First-principles data

Task: estimate the r²SCAN result for V5Cr3 (P4/mmm, tetragonal) (uniaxial strain ε = +2% along [110]).
Answer: average lateral strain -0.949 %

Q: What does r²SCAN give for Y3Pd2Al7 (R-3m, rhombohedral) (uniaxial strain ε = +1% along [0001])?
A: The average lateral strain is -0.245 %.

Q: What does HSE06 give for chalcopyrite copper gallium ditelluride (I-42d, tetragonal) (uniaxial strain ε = -0.75% along [001])?
A: The average lateral strain is 0.263 %.

Task: estimate the r²SCAN result for ordered Ti2Sn0.5Si0.5C (P-6m2, hexagonal) (uniaxial strain ε = -1% along [11-20]).
Answer: average lateral strain 0.224 %

Task: estimate the r2SCAN+rVV10 result for ordered Hf0.2Zr0.8Se2 (P-3m1, trigonal) (uniaxial strain ε = +1% along [11-20]).
Answer: average lateral strain -0.199 %

Q: What does r²SCAN give for SnSi2Ge3 (I-4m2, tetragonal) (uniaxial strain ε = -2% along [001])?
A: The average lateral strain is 0.574 %.